First-principles data

crystal; symmetry; functional; result
Ti2WCo; Cmmm; PET-OMat-S (machine-learned potential); "unit cell volume (Z = 2) 117.2 Å³; volume per atom 14.65 Å³"
trigonal ordered Mg0.5Cd0.5Se; P3m1, No. 156; PBE; unit cell volume (4 atoms) 113.4 Å³
tetragonal NbV2Si2; P4/mbm, No. 127; PBEsol; unit cell volume (10 atoms) 137.7 Å³
Ta2N; P-31m; PBEsol; "unit cell volume (Z = 3) 117.9 Å³; volume per atom 13.10 Å³"